Formula; Space group; Functional; Field gradient Vzz (P) [×10²¹ V/m²]; Field gradient's asymmetry (P)
Ba2(H2PO3)2(C2O4); C2/c, #15; r2SCAN+rVV10; 5.13; 0.05